Simulation summary

| compound | space group | theory | K0 [GPa] |
|---|---|---|---|
| tetragonal Pt3NdB | P4mm, #99 | r²SCAN | 186 |
| Pd2AgSb | Fm-3m | r²SCAN | 129 |
| hexagonal AuTi4GeC2 | P-6m2, #187 | r²SCAN | 169 |
| CHF2KO4S2 | P21/c | r²SCAN+rVV10 | 22 |
| monoclinic Co19Si8B4 | C2, #5 | r²SCAN | 236 |
| hexagonal In5C3N | P63mc, #186 | r²SCAN | 112 |
| orthorhombic CaB2C14 | Cmmm, #65 | r²SCAN | 125 |
| orthorhombic Sc3GeSe2 | Immm, #71 | r²SCAN | 84 |
| Co7Ni | Fm-3m | r²SCAN | 211 |
| tetragonal Y2La2O | P4/mmm, #123 | r²SCAN+rVV10 | 56 |
| orthorhombic AgNiLa | Cmcm, #63 | r²SCAN | 68 |
| monoclinic Cu2PbO2 | C2/c, #15 | r²SCAN | 59 |
| Ge2S3 | R-3 | rVV10 | 40 |
| tetragonal Pt2TiYCa | I-4m2, #119 | HSE | 96 |
| orthorhombic AlNi3Y4 | Pmm2, #25 | r²SCAN | 73 |
| CsRbCdZnF6 | F-43m | GGA-PBEsol | 70 |